1. Sr2CuO3 (Immm): optB88-vdW cell volume V (12 atoms) 177.2 Å³
2. chalcopyrite cadmium germanium diarsenide: HSE06 hybrid DFT volume of the unit cell 405.0 Å³, number of formula units Z 4, volume per atom 25.31 Å³
3. Mg4ZrN4 (P-43m): GGA-PBEsol volume of the conventional unit cell 118.1 Å³, number of atoms in the cell 9, volume per atom 13.12 Å³
4. MgCd3Se4 (P-43m): r2SCAN+rVV10 unit-cell volume 222.2 Å³, number of formula units Z 1